| compound | symmetry | theory | remark | energy relative to the R-3m phase [meV per atom] |
|---|---|---|---|---|
| manganese ditelluride | P-3m1, no. 164 | r2SCAN | doubtful: it includes the strain energy of another functional's geometry | -4.17 |